DFT results

With DFT (r2SCAN), we obtain for Y6CoSe5 (No. 12) a modulus of rigidity of 43.5 GPa, a Young's modulus E of 107 GPa, a negative ratio of transverse to axial strain of 0.23, a mass per unit volume of 5.63 g/cc, a bulk modulus under hydrostatic loading of 66.8 GPa and a universal anisotropic index of 0.26.
Calculations on BaCaGa3 (No. 63) with DFT (r2SCAN) yield a modulus of rigidity of 25.9 GPa, a Young's modulus E of 64.2 GPa, a negative ratio of transverse to axial strain of 0.24, a mass per unit volume of 4.57 g/cc, a bulk modulus under hydrostatic loading of 40.6 GPa and a universal anisotropic index of 0.06.
With DFT (r2SCAN), we obtain for Sr3Zn2Ge4 (No. 12) a modulus of rigidity of 40.0 GPa, a Young's modulus E of 95.6 GPa, a negative ratio of transverse to axial strain of 0.20, a mass per unit volume of 5.14 g/cc, a bulk modulus under hydrostatic loading of 50.8 GPa and a universal anisotropic index of 0.25.
With DFT (r2SCAN), we obtain for Pr(HCO2)3 (R3m) a modulus of rigidity of 31.6 GPa, a Young's modulus E of 84.0 GPa, a negative ratio of transverse to axial strain of 0.33, a mass per unit volume of 3.40 g/cc, a bulk modulus under hydrostatic loading of 80.6 GPa and a universal anisotropic index of 0.48.
With DFT (r2SCAN), we obtain for CuHgSeCl (No. 55) a modulus of rigidity of 12.1 GPa, a Young's modulus E of 32.5 GPa, a negative ratio of transverse to axial strain of 0.35, a mass per unit volume of 6.54 g/cc, a bulk modulus under hydrostatic loading of 34.6 GPa and a universal anisotropic index of 0.37. Experimentally, CuHgSeCl (orthorhombic) has a density of 6.71 g/cm³.
With DFT (r2SCAN), we obtain for Hf2AgAu (No. 99) a modulus of rigidity of 61.6 GPa, a Young's modulus E of 161 GPa, a negative ratio of transverse to axial strain of 0.31, a mass per unit volume of 14.3 g/cc, a bulk modulus under hydrostatic loading of 140 GPa and a universal anisotropic index of 0.94.
With r2SCAN+rVV10, we obtain for KWN2 (No. 122) a modulus of rigidity of 15 GPa and a Young's modulus E of 42 GPa.
With DFT (r2SCAN), we obtain for AgAu5Zn4 (P4/mmm) a modulus of rigidity of 20.9 GPa, a Young's modulus E of 59.5 GPa, a negative ratio of transverse to axial strain of 0.43, a mass per unit volume of 14.1 g/cc, a bulk modulus under hydrostatic loading of 133 GPa and a universal anisotropic index of 12.
Calculations on Zr2NiIr (No. 31) with DFT (r2SCAN) yield a modulus of rigidity of 38.0 GPa, a Young's modulus E of 106 GPa, a negative ratio of transverse to axial strain of 0.39, a mass per unit volume of 10.2 g/cc, a bulk modulus under hydrostatic loading of 158 GPa and a universal anisotropic index of 1.2.
With DFT (r2SCAN), we obtain for Y2Ni4RuGe3 (No. 115) a modulus of rigidity of 52.9 GPa, a Young's modulus E of 141 GPa, a negative ratio of transverse to axial strain of 0.33, a mass per unit volume of 7.70 g/cc, a bulk modulus under hydrostatic loading of 141 GPa and a universal anisotropic index of 0.31.
Calculations on diamond-cubic germanium (No. 227) with DFT-LDA yield a modulus of rigidity of 51 GPa and a Young's modulus E of 124 GPa. Experimentally, it has a shear modulus of 56.4 GPa (isotropic-solid value) and a Young's modulus of 130.3 GPa (298 K, quasi-isotropic).
Calculations on MgNi2Sb (No. 225) with DFT (PBEsol) yield a modulus of rigidity of 47 GPa and a Young's modulus E of 125 GPa.
Calculations on MnCoB2 (No. 51) with DFT (r2SCAN) yield a modulus of rigidity of 169 GPa and a Young's modulus E of 417 GPa.